At the r2SCAN + spin-orbit coupling level, K2PbCeS4 [P2/m] shows a band gap E_g including spin-orbit coupling (r2SCAN) of 0.46 eV.

At the r2SCAN + spin-orbit coupling level, Cs2KTlF6 [Fm-3m] shows a band gap E_g including spin-orbit coupling (r2SCAN) of 4.56 eV.

At the r2SCAN + spin-orbit coupling level, Ca4BiTe2I [I4/mmm] shows a band gap E_g including spin-orbit coupling (r2SCAN) of 0.96 eV.

According to r2SCAN + spin-orbit coupling, Na2Ti4O9 [C2/m] has a band gap E_g including spin-orbit coupling (r2SCAN) of 3.56 eV.

According to r2SCAN + spin-orbit coupling, CsRb2Ca2Br7 [I4/mmm] has a band gap E_g including spin-orbit coupling (r2SCAN) of 4.94 eV.

At the r2SCAN + spin-orbit coupling level, C-type RhP3O9 shows a band gap E_g including spin-orbit coupling (r2SCAN) of 2.37 eV.

At the r2SCAN + spin-orbit coupling level, (AsCl4)(AsF6) [P4/n] shows a band gap E_g including spin-orbit coupling (r2SCAN) of 3.65 eV.

At the r2SCAN + spin-orbit coupling level, KGaSiO4 [P31c] shows a band gap E_g including spin-orbit coupling (r2SCAN) of 4.67 eV.